Computed values

Compound  Space group  Theory  Unit cell volume [Å³]  Number of atoms in the cell  Volume per atom [Å³]
Rb2Mn3S4  Ibam  r2SCAN meta-GGA  889.2  36  24.70